Calculated properties

N12 run on Ti2MnPt2CoAl2 [P-4m2, #115] (remark: other calculations of this phase find no net moment) finished: magnetic moment per formula unit = 1.07 μB
r²SCAN run on Gd3BiO7 [Cmcm, #63] finished: magnetic moment per formula unit = 0.00 μB
r2SCAN+D4 run on HfTe2 [P63mc] finished: magnetic moment per formula unit = 0.00 μB
r2SCAN+U+rVV10 run on CsMoReO7 [Cc, #9] finished: magnetic moment per formula unit = 0.00 μB
r²SCAN run on CaFeO2Cl [C2/m] (remark: not the ground state) finished: magnetic moment per formula unit = 5.0 μB
mBEEF run on TiAlCo2 [P4/mmm] (remark: another spin order may be lower) finished: magnetic moment per formula unit = 1.03 μB
r²SCAN run on Sr4H2O3 [R-3m, #166] finished: magnetic moment per formula unit = 0.00 μB
GGA-PBE run on LuFeNiB2C [I-4m2, #119] (remark: another spin order may be lower) finished: magnetic moment per formula unit = 0.77 μB
r2SCAN+rVV10 run on MoSe4 [Cccm] finished: magnetic moment per formula unit = 0.00 μB
r²SCAN run on Ca2MgGa2N4 [Cm, #8] finished: magnetic moment per formula unit = 0.00 μB
r²SCAN run on Sr3TiIrO7 [I4mm, #107] (remark: the magnetic order is undecided) finished: magnetic moment per formula unit = 0.99 μB
PW91 run on Fe3CoB4 [Pm, #6] (remark: other calculations of this phase find no net moment) finished: magnetic moment per formula unit = 3.30 μB